DFT results

Formula & Symmetry & Case & Theory & Remark & net spin moment [μB per atom] \\
\hline
intermetallic Ta$_6$FeIr & Pm-3 & - & r2SCAN meta-GGA & - & 0.00 \\
Ca2In2AlAs3Te & P63mc & - & r2SCAN+rVV10 & - & 0.00 \\
BaIn$_4$Te$_7$ (barium indium telluride) & Pc & - & r2SCAN+rVV10 & - & 0.00 \\
Fr2TcBr6 & Fm-3m & - & r2SCAN+rVV10 & - & 0.00 \\
AsCrF$_6$ & R-3 & - & HSE06 hybrid DFT & - & 0.38 \\
Mn$_3$PtP (manganese platinum phosphide) & P-4m2 & - & DFT (PBEsol) & - & 0.00 \\
MoPt2-type Pt$_2$V & - & - & RPBE & - & 0.00 \\
intermetallic MnRh$_6$Al$_5$ & Cmmm & (010) surface, slab thickness = 12.6 Å & r2SCAN meta-GGA & - & 0.40 \\
HfZn$_3$PN$_5$ & P2$_1$/c & - & r2SCAN+rVV10 & - & 0.00 \\
intermetallic Ta$_2$WMn & Fm-3m & (110) surface, slab thickness = 6.6 Å & HSE06 hybrid DFT & doubtful & 0.50 \\
YFeRuSi$_2$ (yttrium iron ruthenium silicide) & I-4m2 & - & r2SCAN meta-GGA & - & 0.00 \\
Ba$_2$SrWO$_6$ (barium strontium tungsten oxide) & R-3 & - & HSE06 hybrid DFT & - & 0.00 \\
CoTiMoS$_6$ (cobalt titanium molybdenum sulfide) & P2/m & - & r2SCAN+rVV10 & - & 0.00 \\
Ni5PdCu6 & Immm & - & r2SCAN meta-GGA & - & 0.00 \\
TaMnGaC & P63mc & - & r2SCAN meta-GGA & - & 0.00 \\
intermetallic La$_5$FeAg$_2$ & Pbam & - & r2SCAN meta-GGA & - & 0.00 \\